Q: What does DFT-PBE give for molybdenum [P6_3/mmc]?
A: The cell volume is 32.24 Å³ and the number of atoms in the cell is 2.

Q: What does r2SCAN+rVV10 give for L10 PdPt [P4/mmm]?
A: The cell volume (2 atoms) is 29.76 Å³.